Simulation summary

1. HfZrO (No. 157): r²SCAN volume of the unit cell 140.1 Å³, number of formula units Z 3, volume per atom 15.57 Å³
2. Co3Cu5 (No. 25): r²SCAN volume of the unit cell 89.88 Å³, number of formula units Z 1
3. CaZn5 (No. 191): MACE-MPA-0 (machine-learned potential) volume of the unit cell (Z = 1) 106.1 Å³, volume per atom 17.68 Å³
4. Rh8Cu3 (No. 166): r²SCAN volume of the unit cell (hexagonal axes, 33 atoms) 436.6 Å³
5. Ge6STe5 (P-3m1): MACE-MPA-0 (machine-learned potential) volume of the unit cell (12 atoms) 310.3 Å³
6. YbBr2 (No. 164): r²SCAN+rVV10 volume of the unit cell 92.83 Å³, number of formula units Z 1
7. Ba2AgSb (No. 225): r²SCAN+rVV10 volume of the unit cell (Z = 4) 563.4 Å³
8. inverse spinel Mg2SnO4 (Imma): PBE+D3 volume of the unit cell (28 atoms) 338.3 Å³
9. Ta6W5Cr (No. 71): r²SCAN volume of the unit cell 399.4 Å³, number of atoms in the cell 24, volume per atom 16.64 Å³
10. TiPtS3Se (Cm): rVV10 volume of the unit cell 243.3 Å³, number of formula units Z 2, volume per atom 20.28 Å³
11. V7Ag (No. 139): r²SCAN volume of the unit cell 219.6 Å³, number of formula units Z 2, volume per atom 13.73 Å³
12. ZrMnIr (No. 74): r²SCAN volume of the unit cell 195.7 Å³, number of atoms in the cell 12
13. RhSi (No. 14): r²SCAN volume of the unit cell (8 atoms) 105.5 Å³
14. LaAsO4 (I41/amd): r²SCAN volume of the unit cell (24 atoms) 359.7 Å³
15. Ca4SiIBr3 (No. 215): PET-OMAD-S (machine-learned potential) volume of the unit cell 330.8 Å³, number of formula units Z 1
16. FeCo2In3Ga (No. 12): HISS (remark: doubtful) volume of the unit cell (14 atoms) 256.4 Å³
17. Co5Pt2PdNi2 (P4/mmm): MACE-MPA-0 (machine-learned potential) volume of the unit cell (10 atoms) 125.9 Å³
18. Al2NbVTe6 (P-1): r²SCAN+rVV10 volume of the unit cell 873.0 Å³, number of atoms in the cell 30
19. SrMn2As2 (No. 164): SevenNet-l3i5 (machine-learned potential) volume of the unit cell (5 atoms) 105.8 Å³, volume per atom 21.16 Å³
20. WMoIrAg (No. 25): PET-OMat-S (machine-learned potential) volume of the unit cell 62.46 Å³, number of atoms in the cell 4
21. Lu2Se3 (No. 15): HSE volume of the unit cell 546.5 Å³, number of atoms in the cell 20
22. Zr2RhZn (No. 225): r²SCAN volume of the unit cell (16 atoms) 289.8 Å³, volume per atom 18.12 Å³
23. Gd2HfO5 (Pnma): r²SCAN volume of the unit cell (Z = 4) 470.7 Å³, volume per atom 14.71 Å³
24. Be2GeSiBi4 (No. 82): GGA-PBEsol volume of the unit cell 434.8 Å³, number of formula units Z 2, volume per atom 27.18 Å³